Computed values

SnSeO₅ (space group C2/c) by DFT-HSE06 → unit cell volume 406.3 Å³, number of atoms in the cell 28
2H-CdI₂ (space group P3̄m1) by r2SCAN+rVV10 → cell volume 107.7 Å³, number of atoms in the cell 3